compound & space group & theory & result \\
\hline
rhombohedral CoNiC₄ & R3̄m, rhombohedral & PET-OMat-S (machine-learned potential) & unit-cell volume (hexagonal axes, 18 atoms) 142.7 Å³ \\
PtAu3 & P4/mmm & EAM (force field) & cell volume V (Z = 1) 70.55 Å³; volume per atom 17.64 Å³ \\
NbWAlC & P63mc & r²SCAN & unit cell volume (Z = 2) 110.5 Å³; volume per atom 13.81 Å³ \\
monoclinic Cd₄HgO₅ & C2/m, monoclinic & SevenNet-0 (machine-learned potential) & unit cell volume (20 atoms) 278.9 Å³ \\
rhombohedral Hf₂Nb₂C₃N & R3m, rhombohedral & GGA-PBEsol & unit cell volume (hexagonal axes, 24 atoms) 272.9 Å³; volume per atom 11.37 Å³ \\
tetragonal RuPtGa₂ & P4/mmm, tetragonal & PET-OMat-S (machine-learned potential) & unit cell volume 57.88 Å³; number of formula units Z 1 \\
monoclinic KIrTe₃ & P2₁/m, monoclinic & r2SCAN+rVV10 & unit-cell volume 307.3 Å³; number of formula units Z 2; volume per atom 30.73 Å³ \\
rhombohedral MgAl₂Se₄ & R3̄m, rhombohedral & PBEsol+D3 & unit cell volume (hexagonal axes, 21 atoms) 494.8 Å³ \\
hexagonal MgHfSi & P6₃/mmc, hexagonal & MACE-MPA-0 (machine-learned potential) & cell volume V 105.3 Å³; number of atoms in the cell 6 \\
hexagonal Mg₅Ga₃ & P6₃/mcm, hexagonal & r²SCAN & unit cell volume (Z = 2) 319.2 Å³; volume per atom 19.95 Å³ \\
tetragonal La₂TiBiO₆ & P4/mmm, tetragonal & LDA & conventional cell volume (10 atoms) 141.8 Å³ \\
monoclinic AgV₃O₇ & C2, monoclinic & GGA-PBE & unit-cell volume 284.7 Å³; number of atoms in the cell 22; volume per atom 12.94 Å³ \\
hexagonal LaZnSn & P6₃/mmc, hexagonal & r²SCAN & cell volume 315.6 Å³; number of formula units Z 4 \\
Ag3Sb & Pmmn & OFR2 & conventional cell volume 151.0 Å³; number of formula units Z 2; volume per atom 18.88 Å³ \\
orthorhombic YMgAlSiO₆ & Ibca, orthorhombic & r²SCAN & cell volume 1685 Å³; number of atoms in the cell 160 \\
orthorhombic FeCoNi₃ & Cmcm, orthorhombic & r²SCAN & cell volume (Z = 4) 216.4 Å³ \\